Calculations on Cs3TlCl6 (P21/c, monoclinic) with r2SCAN+rVV10 yield a unit cell volume of 727.2 Å³ and a number of atoms in the cell of 20. Calculations on Rb2LiAlAs2 (Cmce, orthorhombic) with HSE06+D3 yield a unit cell volume (48 atoms) of 1173 Å³. Calculations on Na2CrFeF6 (C2/m, monoclinic) with GGA-PBE yield a unit cell volume of 249.5 Å³ and a number of formula units Z of 2. Calculations on K4HfWP4 (I222, orthorhombic) with r2SCAN+rVV10 yield a unit cell volume (20 atoms) of 587.6 Å³. With HISS, we obtain for La2Ni8PtSi (Immm) a unit cell volume (Z = 2) of 344.7 Å³. Calculations on La4HfZr3Ge4 (C2/m) with r²SCAN yield a unit cell volume of 610.0 Å³ and a number of atoms in the cell of 24. Calculations on Hf2NiSi2 (C2/m, monoclinic) with HSE yield a unit cell volume of 310.4 Å³ and a number of atoms in the cell of 20. Calculations on Na2ZnSiS4 (Pmn21, orthorhombic) with r2SCAN+rVV10 yield a unit cell volume (16 atoms) of 357.0 Å³. Calculations on La2Cu4GeSb3 (P-4m2, tetragonal) with r²SCAN yield a unit cell volume (10 atoms) of 209.4 Å³ and a volume per atom of 20.94 Å³. With PW91, we obtain for CdHgTe2 (P3m1, trigonal) a unit cell volume of 148.2 Å³ and a number of atoms in the cell of 4. Calculations on pyrochlore La2Hf2O7 (Fd-3m) with GGA-PBE yield a unit cell volume (88 atoms) of 1271 Å³ and a volume per atom of 14.44 Å³. With r²SCAN, we obtain for MgNi2Sb (P63/mmc, hexagonal) a unit cell volume (8 atoms) of 122.7 Å³ and a volume per atom of 15.34 Å³. Calculations on MnFeNi (I4mm, tetragonal) with PET-OMat-S (machine-learned potential) yield a unit cell volume (6 atoms) of 67.91 Å³. With GGA-PBEsol, we obtain for Ga2Al2NSb3 (P-4m2, tetragonal) a unit cell volume (Z = 1) of 189.5 Å³. With GGA-PBE, we obtain for cubic perovskite barium ruthenate (Pm-3m, cubic) a unit cell volume (Z = 1) of 66.03 Å³ and a volume per atom of 13.21 Å³. With DFT-LDA, we obtain for Nb2AlN (P63/mmc, hexagonal) a unit cell volume of 109.4 Å³, a number of atoms in the cell of 8 and a volume per atom of 13.68 Å³.